Computed values

SevenNet-0 (machine-learned potential) run on TiNbO4 (P-4m2) finished: volume of the conventional unit cell (6 atoms) = 62.59 Å³
r2SCAN+rVV10 run on MnFe3Ta2 (R-3m, No. 166) finished: volume of the conventional unit cell (hexagonal axes, 18 atoms) = 239.3 Å³
SevenNet-0 (machine-learned potential) run on TiGe (F-43m, No. 216) finished: volume of the conventional unit cell = 198.4 Å³, number of formula units Z = 4
r2SCAN run on Sc6Co5Cu3Sn6 (P3m1) finished: volume of the conventional unit cell (20 atoms) = 356.8 Å³